compound, space group, theory, result
Ba5YTe6, C2/m, r2SCAN+rVV10, cell volume V (Z = 2) 959.5 Å³
RuNiSi4, P4/mmm, PBEsol, conventional cell volume (6 atoms) 83.28 Å³
SrNb2O6, Pmm2, HSE06, cell volume (9 atoms) 122.9 Å³; volume per atom 13.66 Å³
PaI5Br, Imm2, r2SCAN+rVV10, volume of the unit cell 665.4 Å³; number of atoms in the cell 14
ScS2, C2/m, r²SCAN, unit cell volume (12 atoms) 256.0 Å³; volume per atom 21.33 Å³
AuAg4, I4/m, HSE06, unit cell volume (Z = 2) 176.8 Å³; volume per atom 17.68 Å³
Zn3GaB6PO12, R3m, r²SCAN, "unit cell volume (hexagonal axes, Z = 3) 664.5 Å³"
Hf8Rh3Ag, P4/mmm, r²SCAN, unit cell volume 228.8 Å³; number of formula units Z 1; volume per atom 19.07 Å³